With MACE-MPA-0 (a learned potential that was trained on PBE), at its own relaxed structure and not DFT's, we obtain for TmPt2 (Fd-3m) a conventional cell volume of 445.4 Å³ and a number of atoms in the cell of 24.
Calculations on orthorhombic K2LiSb (Cmcm) with optB86b-vdW yield a conventional cell volume (16 atoms) of 557.8 Å³.
Calculations on tetragonal HfTaCN (P4/mmm) with PET-OMAD-S (machine-learned potential) yield a conventional cell volume (4 atoms) of 44.71 Å³.
With r²SCAN+D3(BJ), we obtain for monoclinic Ir2AuZn3 (P2/m) a conventional cell volume (Z = 1) of 83.11 Å³.
Calculations on orthorhombic Sr2Ir2Al (Immm) with r²SCAN yield a conventional cell volume of 227.3 Å³ and a number of atoms in the cell of 10.
With PBE, we obtain for trigonal ordered Cd0.5Zn0.5O (P3m1) a conventional cell volume (12 atoms) of 173.3 Å³ and a volume per atom of 14.44 Å³.
Calculations on monoclinic Ca2Ti2SnO8 (C2/m) with HSE06 yield a conventional cell volume of 334.2 Å³, a number of formula units Z of 2 and a volume per atom of 12.86 Å³.
Calculations on MoWN2 (P4/mmm) with AM05 yield a conventional cell volume of 39.49 Å³, a number of formula units Z of 1 and a volume per atom of 9.872 Å³.
With r²SCAN+rVV10, we obtain for Ag4PtSe3 (P-3) a conventional cell volume (Z = 8) of 1270 Å³ and a volume per atom of 19.84 Å³.
With r²SCAN, we obtain for rhombohedral Ti5N4H (R-3m) a conventional cell volume (hexagonal axes, 30 atoms) of 282.6 Å³.
With r²SCAN, we obtain for rhombohedral GdScO3 (R-3) a conventional cell volume (hexagonal axes) of 401.1 Å³ and a number of formula units Z of 6.
With r²SCAN, we obtain for orthorhombic Ba7Ru2O12 (P21212) a conventional cell volume of 735.8 Å³ and a number of formula units Z of 2.
Calculations on tetragonal CuTlSe2 (I-42d) with PBEsol yield a conventional cell volume (Z = 4) of 402.0 Å³.
Calculations on wurtzite AlN with B3LYP yield a conventional cell volume (Z = 2) of 42.04 Å³.
Calculations on orthorhombic Ca11Pd4Ag9 (Cmmm) with r²SCAN yield a conventional cell volume of 1143 Å³ and a number of formula units Z of 2.
Calculations on trigonal BaSrCo4O8 (P-3) with MACE-MPA-0 (machine-learned potential) yield a conventional cell volume of 207.8 Å³ and a number of atoms in the cell of 14.
With PBEsol, we obtain for tetragonal Ta5RuGe2 (P-4m2) a conventional cell volume (8 atoms) of 128.6 Å³.
Calculations on monoclinic BiCm3O3 (C2/m) with r²SCAN yield a conventional cell volume (28 atoms) of 573.2 Å³.
Calculations on hexagonal W (P63/mmc) with PBEsol yield a conventional cell volume (2 atoms) of 32.09 Å³ and a volume per atom of 16.04 Å³.
With PBEsol, we obtain for cubic Ca3Ga (Fm-3m) a conventional cell volume (Z = 4) of 466.3 Å³.
With PBEsol, we obtain for DyOF (R-3m) a conventional cell volume (hexagonal axes) of 234.6 Å³ and a number of atoms in the cell of 18.
With PET-OMAD-S (machine-learned potential), we obtain for monoclinic In5P2AsSb2 (Cm) a conventional cell volume of 586.6 Å³ and a number of atoms in the cell of 20.
Calculations on Pb2ZrTiO6 (P4/mmm) with MACE-MPA-0 (machine-learned potential) yield a conventional cell volume (10 atoms) of 137.8 Å³ and a volume per atom of 13.78 Å³.
With PBEsol, we obtain for tetragonal Na3ReO4 (I-42m) a conventional cell volume of 227.4 Å³ and a number of formula units Z of 2.